Calculated properties

| Compound | Space group | Method | Result |
|---|---|---|---|
| La-Co-Ag compound La4CoAg3 | P4/mmm | DFT (r2SCAN) | plasma frequency 3.69 eV; RMS Fermi velocity 3.94 ×10⁵ m/s; λ × ρ_0 15.6 ×10⁻¹⁶ Ω m²; plasma frequency along the direction where it is lowest 2.73 eV; ω_p,max 4.08 eV; best-axis ρλ 13.1 ×10⁻¹⁶ Ω m² |
| La-Ru-In compound La5RuIn2 | Pbam | DFT (r2SCAN) | plasma frequency 2.08 eV; RMS Fermi velocity 2.44 ×10⁵ m/s; λ × ρ_0 29.3 ×10⁻¹⁶ Ω m²; plasma frequency along the direction where it is lowest 2.03 eV; ω_p,max 2.12 eV; best-axis ρλ 27.6 ×10⁻¹⁶ Ω m² |
| U2PS | R-3m | DFT (r2SCAN) | plasma frequency 4.16 eV; RMS Fermi velocity 4.89 ×10⁵ m/s; λ × ρ_0 15.3 ×10⁻¹⁶ Ω m²; plasma frequency along the direction where it is lowest 3.99 eV; ω_p,max 4.50 eV; best-axis ρλ 13.6 ×10⁻¹⁶ Ω m² |
| LaYBiTe (lanthanum yttrium bismuth telluride) | R3m | r2SCAN+rVV10 | plasma frequency 3.95 eV; RMS Fermi velocity 6.79 ×10⁵ m/s; λ × ρ_0 22.0 ×10⁻¹⁶ Ω m²; plasma frequency along the direction where it is lowest 3.80 eV; ω_p,max 4.23 eV; best-axis ρλ 19.3 ×10⁻¹⁶ Ω m² |
| Nb-Mo-Al compound Nb6Mo5Al | Immm | DFT (r2SCAN) | plasma frequency 4.45 eV; RMS Fermi velocity 4.66 ×10⁵ m/s; λ × ρ_0 12.5 ×10⁻¹⁶ Ω m²; plasma frequency along the direction where it is lowest 4.16 eV; ω_p,max 4.69 eV; best-axis ρλ 10.9 ×10⁻¹⁶ Ω m² |
| Mg-Pd-Sn compound MgPd3Sn | C2/c | DFT (r2SCAN) | plasma frequency 6.16 eV; RMS Fermi velocity 8.79 ×10⁵ m/s; λ × ρ_0 11.6 ×10⁻¹⁶ Ω m²; plasma frequency along the direction where it is lowest 4.70 eV; ω_p,max 7.06 eV; best-axis ρλ 8.82 ×10⁻¹⁶ Ω m² |
| MgZr6O12 (magnesium zirconium oxide) | R-3 | DFT (r2SCAN) | plasma frequency 0.88 eV; RMS Fermi velocity 1.43 ×10⁵ m/s; λ × ρ_0 93.3 ×10⁻¹⁶ Ω m²; plasma frequency along the direction where it is lowest 0.79 eV; ω_p,max 0.92 eV; best-axis ρλ 86.6 ×10⁻¹⁶ Ω m² |
| Sc3NiSi3 (scandium nickel silicide) | C2/m | DFT (r2SCAN) | plasma frequency 2.45 eV; RMS Fermi velocity 2.88 ×10⁵ m/s; λ × ρ_0 24.8 ×10⁻¹⁶ Ω m²; plasma frequency along the direction where it is lowest 2.13 eV; ω_p,max 2.93 eV; best-axis ρλ 18.3 ×10⁻¹⁶ Ω m² |
| Sr-Sc-In compound SrSc2In9 | P4/mmm | DFT (r2SCAN) | plasma frequency 5.20 eV; RMS Fermi velocity 7.11 ×10⁵ m/s; λ × ρ_0 14.1 ×10⁻¹⁶ Ω m²; plasma frequency along the direction where it is lowest 5.17 eV; ω_p,max 5.27 eV; best-axis ρλ 13.8 ×10⁻¹⁶ Ω m² |
| Sr-Bi compound SrBi2 | P21/m | r2SCAN+rVV10 | plasma frequency 2.15 eV; RMS Fermi velocity 5.05 ×10⁵ m/s; λ × ρ_0 59.2 ×10⁻¹⁶ Ω m²; plasma frequency along the direction where it is lowest 1.27 eV; ω_p,max 2.72 eV; best-axis ρλ 40.9 ×10⁻¹⁶ Ω m² |
| La2IrZn3Ge4 (lanthanum iridium zinc germanide) | P-4m2 | DFT (r2SCAN) | plasma frequency 3.89 eV; RMS Fermi velocity 5.01 ×10⁵ m/s; λ × ρ_0 17.9 ×10⁻¹⁶ Ω m²; plasma frequency along the direction where it is lowest 3.17 eV; ω_p,max 4.20 eV; best-axis ρλ 15.9 ×10⁻¹⁶ Ω m² |
| Pd17Se15 (palladium selenide) | Pm-3m | DFT (r2SCAN) | plasma frequency 1.47 eV; RMS Fermi velocity 1.97 ×10⁵ m/s; λ × ρ_0 52.6 ×10⁻¹⁶ Ω m² |